{"compound": "Sr2ZnGeSi2", "space_group": "P63/mmc, No. 194", "method": "DFT-r2SCAN", "unscreened free-carrier plasma energy ħω_p [eV]": 3.30, "lowest unscreened intraband plasma energy over electric-field directions [eV]": 1.15, "lowest plasmon energy [eV]": 12.83, "solar absorptance α_s (opaque) [%]": 54, "fraction of daylight transmitted by a 10-nm-thick film [%]": 35, "width of the hyperbolic frequency range [eV]": 0.04}
{"compound": "Nb3IrN", "space_group": "Cmcm, No. 63", "method": "DFT-r2SCAN", "unscreened free-carrier plasma energy ħω_p [eV]": 3.62, "lowest unscreened intraband plasma energy over electric-field directions [eV]": 3.27, "lowest plasmon energy [eV]": 15.35, "plasmonic FOM (−Re ε/Im ε) at 633 nm": 0.00, "solar absorptance α_s (opaque) [%]": 38, "fraction of daylight transmitted by a 10-nm-thick film [%]": 17}
{"compound": "Sc4CuGaAl2", "space_group": "R-3m", "method": "DFT-r2SCAN", "unscreened free-carrier plasma energy ħω_p [eV]": 3.23, "lowest plasmon energy [eV]": 14.04, "solar absorptance α_s (opaque) [%]": 47, "fraction of daylight transmitted by a 10-nm-thick film [%]": 23, "width of the hyperbolic frequency range [eV]": 0.00, "mean imaginary part of the interband dielectric function from 800 to 2500 nm": 17}
{"compound": "TiPd14Cu", "space_group": "P4/mmm", "method": "DFT-r2SCAN", "unscreened free-carrier plasma energy ħω_p [eV]": 4.59, "lowest unscreened intraband plasma energy over electric-field directions [eV]": 4.01, "lowest plasmon energy [eV]": 8.03, "plasmonic FOM (−Re ε/Im ε) at 633 nm": 0.63, "solar absorptance α_s (opaque) [%]": 28, "fraction of daylight transmitted by a 10-nm-thick film [%]": 20}